Calculated properties

| Formula | Space group | Functional | Effective density of states at the valence band edge at 300 K [per cm³] | Splitting between the top valence band and the next same-spin band [eV] | Energy distance to the opposite-spin VBM [eV] |
|---|---|---|---|---|---|
| Mn5(HPO4)2(PO4)2·4H2O | C2/c | r2SCAN+U | 4e+20 | 0.00 | 0.36 |
| CuSeO4 | C2/c | r²SCAN | 5.6e+19 | 0.37 | 0.59 |